{"formula": "rhombohedral V2AlC", "sg": "R3m", "xc": "PET-OMAD-S (machine-learned potential)", "unit cell volume (hexagonal axes, 12 atoms) [Å³]": 140.2}
{"formula": "tetragonal Ti2Co", "sg": "I4/mmm", "xc": "PET-OMat-S (machine-learned potential)", "unit cell volume [Å³]": 85.69, "number of formula units Z": 2}
{"formula": "cubic SiH4", "sg": "I-43m", "xc": "GGA-PBE", "unit cell volume (Z = 2) [Å³]": 189.9, "volume per atom [Å³]": 18.99}
{"formula": "tetragonal Rh4Ga3Ge", "sg": "P4/mmm", "xc": "r²SCAN", "unit cell volume (8 atoms) [Å³]": 109.7}
{"formula": "C16H11ITe", "sg": "P1", "xc": "HSE06+D3", "unit cell volume [Å³]": 361.9, "number of atoms in the cell": 29}
{"formula": "stishovite (SiO2)", "sg": "P4_2/mnm", "xc": "LDA", "unit cell volume (Z = 2) [Å³]": 46.10, "volume per atom [Å³]": 7.683}
{"formula": "ZrNCl", "sg": "R-3m", "xc": "r²SCAN", "unit cell volume (hexagonal axes, 18 atoms) [Å³]": 324.2}
{"formula": "trigonal Pb3SiC2", "sg": "P3m1", "xc": "rev-vdW-DF2", "unit cell volume [Å³]": 124.3, "number of formula units Z": 1, "volume per atom [Å³]": 20.72}
{"formula": "Na2BaSrB2O6", "sg": "Cm", "xc": "WC", "unit cell volume (24 atoms) [Å³]": 306.5, "volume per atom [Å³]": 12.77}
{"formula": "monoclinic W2O5I2", "sg": "C2/c", "xc": "r2SCANh", "unit cell volume (Z = 4) [Å³]": 733.7}
{"formula": "monoclinic Sr4PN3", "sg": "Cm", "xc": "HISS", "remark": "doubtful: it relaxed to a cell whose proportions differ from the given one's by over 8%", "unit cell volume (16 atoms) [Å³]": 386.4}
{"formula": "orthorhombic Mo2CSi", "sg": "Pmn2_1", "xc": "GGA-PBEsol", "unit cell volume [Å³]": 101.0, "number of formula units Z": 2}
{"formula": "RuP4", "sg": "C2221", "xc": "GGA-PBEsol", "unit cell volume (20 atoms) [Å³]": 304.8}
{"formula": "hexagonal Sb2Si3S9", "sg": "P6_3/m", "xc": "rev-vdW-DF2", "unit cell volume (28 atoms) [Å³]": 715.6}
{"formula": "Ra2NiTeO6", "sg": "Fm-3m", "xc": "r²SCAN", "unit cell volume (40 atoms) [Å³]": 560.0}
{"formula": "trigonal In3GaAl2N6", "sg": "P3m1", "xc": "HSE", "unit cell volume [Å³]": 156.4, "number of atoms in the cell": 12}
{"formula": "orthorhombic CuInTeS", "sg": "I2_12_12_1", "xc": "HSE", "unit cell volume (16 atoms) [Å³]": 413.1}
{"formula": "tetragonal Sr3Sc2O6", "sg": "I4/mmm", "xc": "r²SCAN", "unit cell volume (Z = 2) [Å³]": 332.7}
{"formula": "triclinic Sc2(CHN2)(CH2O2N)(OH)2F2", "sg": "P1", "xc": "HSE", "unit cell volume (Z = 1) [Å³]": 203.0}
{"formula": "tetragonal Ba8Bi5As", "sg": "I-4", "xc": "r2SCAN+rVV10", "unit cell volume (Z = 2) [Å³]": 1151}
{"formula": "rhombohedral SmNaO2", "sg": "R-3m", "xc": "GGA-PBEsol", "unit cell volume (hexagonal axes) [Å³]": 213.5, "number of atoms in the cell": 12}
{"formula": "tetragonal ZrGa3", "sg": "I4/mmm", "xc": "SevenNet-l3i5 (machine-learned potential)", "unit cell volume (8 atoms) [Å³]": 141.2, "volume per atom [Å³]": 17.66}
{"formula": "orthorhombic BaTc2As2", "sg": "Amm2", "xc": "r2SCAN+rVV10", "unit cell volume [Å³]": 740.1, "number of formula units Z": 6, "volume per atom [Å³]": 24.67}
{"formula": "CdMn2SnO6", "sg": "R3", "xc": "r²SCAN", "unit cell volume (hexagonal axes) [Å³]": 341.9, "number of atoms in the cell": 30}
{"formula": "cubic SrGeF6", "sg": "Fm-3m", "xc": "PET-MAD-S 1.6 (machine-learned potential)", "unit cell volume (Z = 4) [Å³]": 597.2}
{"formula": "TlCu3S2", "sg": "C2/m", "xc": "r²SCAN", "unit cell volume (24 atoms) [Å³]": 431.5}
{"formula": "zinc-blende GaN", "sg": "F-43m", "xc": "r²SCAN", "unit cell volume [Å³]": 91.56, "number of formula units Z": 4, "volume per atom [Å³]": 11.45}
{"formula": "hexagonal KSr2AsI2", "sg": "P-6m2", "xc": "PBE+D3(BJ)", "unit cell volume (Z = 1) [Å³]": 223.2}
{"formula": "chalcopyrite CdSnAs2", "xc": "PBE+D2", "unit cell volume (Z = 4) [Å³]": 441.3}
{"formula": "tetragonal NiCo3Al4", "sg": "P4/mmm", "xc": "vdW-DF3-opt1", "unit cell volume (8 atoms) [Å³]": 91.09}
{"formula": "tetragonal NbTaC2", "sg": "P4mm", "xc": "BEEF-vdW", "unit cell volume [Å³]": 135.1, "number of formula units Z": 3}
{"formula": "cubic Ta", "sg": "Fd-3m", "xc": "revTPSS", "unit cell volume (24 atoms) [Å³]": 439.7, "volume per atom [Å³]": 18.32}